First-principles data

When YCu3O4 (space group Pm-3n) is calculated with r2SCAN meta-GGA, the C11 is 294 GPa, the C12 is 120 GPa and the C44 is 36.7 GPa. We ran DFT-LDA on Al_Ni (site 5 of 5) in VNi12Sb3 (space group #123) (x_Al = 4.17%) and found that its density of states within about 0.4 eV of the Fermi energy is 0.861 states/eV per atom. We ran r2SCAN meta-GGA on Mg2Pd5Au2 (space group #12) and found that its Pd 4d electron count per atom (filled states) is 9.5, its palladium 4d band centre (filled states only, Fermi level at zero) is -2.43 eV, its Au 5d electron count per atom (filled states) is 9.8 and its gold 5d band centre (filled states only, Fermi level at zero) is -4.53 eV. When Co6ZnIn5 (space group #65) is calculated with r2SCAN meta-GGA, the Co 3d electron count per atom (filled states) is 8.0, the cobalt 3d band centre (filled states only, Fermi level at zero) is -1.95 eV, the Zn 3d electron count per atom (filled states) is 10, the zinc 3d band centre (filled states only, Fermi level at zero) is -7.34 eV, the In 5s electron count per atom (filled states) is 1.1 and the indium 5s band centre (filled states only, Fermi level at zero) is -6.76 eV. When the Al (100)/ML SnSe2 contact is calculated with r2SCAN+rVV10 (remark: the sheet didn't stay whole), the unrelaxed work of separation W_sep is 5.14 J m-2, the vertical separation dz at the interface is 1.66 angstrom, the contact work function is 4.36 eV and the vacuum level change (sheet-covered minus bare surface) is 0.720 eV. We ran r2SCAN meta-GGA on the (11-20) facet of CsZnAs (space group #187) (10.6 Å thick film) and found that its γ_surf is 0.33 J m-2. We ran r2SCAN+rVV10 on PdSiSe3 (space group #12) (calculated at 600 K) and found that its 50% quantile of the κL-weighted phonon frequency distribution for a 100 nm grain size is 61 1/cm and its 90% quantile of the κL-weighted phonon frequency distribution for a 100 nm grain size is 132 1/cm. We ran r2SCAN+rVV10 on Rb3AsSe4 (space group Pnma) (at 300 K) and found that its 50% quantile of the κL-weighted phonon frequency distribution for a 100 nm grain size is 21 1/cm and its 90% quantile of the κL-weighted phonon frequency distribution for a 100 nm grain size is 66 1/cm. When Ca2Cu4AuAs3 (space group #115) is calculated with r2SCAN meta-GGA, the hyperbolic bandwidth is 0.28 eV and the mean interband ε″ (800–2500 nm) is 20. When Y4ZrIr5 (space group #123) is calculated with r2SCAN meta-GGA, the electric field gradient (EFG) Vzz at zirconium nuclei is 1.08 ×10²¹ V/m², the ηQ(Zr) is 0.00, the modulus of the zirconium nuclear quadrupole coupling e²Qq/h is 4.58 MHz and the highest-frequency Zr NQR line is 1.37 MHz. When CaNiRhGe2 (space group #119) is calculated with r2SCAN meta-GGA, the C11 is 163 GPa, the C12 is 57.1 GPa, the C13 is 82.6 GPa, the C33 is 154 GPa, the C44 is 59.9 GPa and the C66 is 38.0 GPa. When n-type conduction in KAg2SbS4 (space group #121) is calculated with r2SCAN + SOC (remark: The undoped crystal's own electrons and holes change the coefficient by 10 μV/K or more up to 10¹⁸ per cm³ at 900 K, and the second set's often at heavier doping and lower temperature too. Those values hang on the gap, and on giving electrons and holes the same relaxation time. r2SCAN usually makes a gap too narrow. HSE06 gives these bands a gap of 1.28 eV), the Seebeck coefficient at room temperature and a carrier concentration of 1e+18 cm⁻³ is -325 uV/K, the Seebeck coefficient at room temperature and a carrier concentration of 1e+19 cm⁻³ is -146 uV/K and the Seebeck coefficient at room temperature and a carrier concentration of 1e+20 cm⁻³ is -40 uV/K.